Formula  Space group  Method  Remark  Result
LaAsS4  P21/m  rev-vdW-DF2  -  conventional cell volume (12 atoms) 309.4 Å³
TlNiSnO4  P-3m1  PBE+U  -  conventional cell volume (Z = 2) 216.3 Å³
C3BrN  P2_1/m  r²SCAN+D3(BJ)  doubtful: it relaxed to a cell whose proportions differ from the given one's by over 8%  unit cell volume 186.3 Å³; number of atoms in the cell 10
Mg2Pt9Ru  P4/mmm  DFT (r2SCAN)  -  volume of the conventional unit cell 180.7 Å³; number of formula units Z 1; volume per atom 15.06 Å³